{"formula": "ordered GeSe0.5Te0.5", "sg": "Pmm2, No. 25", "xc": "optPBE-vdW", "unit-cell volume [Å³]": 107.7, "number of atoms in the cell": 4, "volume per atom [Å³]": 26.93}
{"formula": "YSc3O6", "sg": "P21/m, No. 11", "xc": "r²SCAN+rVV10", "unit-cell volume [Å³]": 228.4, "number of formula units Z": 2, "volume per atom [Å³]": 11.42}
{"formula": "TiO2", "sg": "Fd-3m", "xc": "PBEsol+U", "unit-cell volume (Z = 8) [Å³]": 587.8}
{"formula": "In5P2As2Sb", "sg": "R3m, No. 160", "xc": "DFT-LDA", "unit-cell volume (hexagonal axes) [Å³]": 837.4, "number of formula units Z": 3, "volume per atom [Å³]": 27.91}
{"formula": "ZrWSi", "sg": "Fmmm, No. 69", "xc": "PET-MAD-S 1.6 (machine-learned potential)", "unit-cell volume (24 atoms) [Å³]": 411.7}
{"formula": "FePd3Au", "sg": "C2/c, No. 15", "xc": "DFT (PBEsol)", "unit-cell volume (20 atoms) [Å³]": 291.6, "volume per atom [Å³]": 14.58}
{"formula": "TlSbB2O6", "sg": "Ama2, No. 40", "xc": "r2SCAN meta-GGA", "unit-cell volume [Å³]": 524.8, "number of atoms in the cell": 40}
{"formula": "AlSe", "sg": "I4/mmm", "xc": "DFT (PBEsol)", "unit-cell volume (8 atoms) [Å³]": 157.6, "volume per atom [Å³]": 19.70}